First-principles data

PBEsol run on YHfTi2N4 (P2/m) finished: unit cell volume (8 atoms) = 87.27 Å³
r2SCAN run on InAlNSb (P3m1) finished: unit cell volume (4 atoms) = 86.55 Å³
r2SCAN+rVV10 run on Cs5Na4Bi (P4/m) finished: unit cell volume = 623.6 Å³, number of atoms in the cell = 10
PBEsol run on TaCu2 (I4/mmm) finished: unit cell volume (6 atoms) = 80.94 Å³, volume per atom = 13.49 Å³
CHGNet 0.3.0 (machine-learned potential) run on Hf3SnO8 (P-4m2) finished: unit cell volume = 137.5 Å³, number of formula units Z = 1, volume per atom = 11.45 Å³
r2SCAN run on Ti5CrRh4 (P4/mmm) finished: unit cell volume (Z = 1) = 145.5 Å³
PBE run on kesterite Cu2ZnGeS4 finished: unit cell volume = 305.9 Å³, number of formula units Z = 2
r2SCAN+rVV10 run on Tl3Ho2BiTe6 (C2/m) finished: unit cell volume (24 atoms) = 819.6 Å³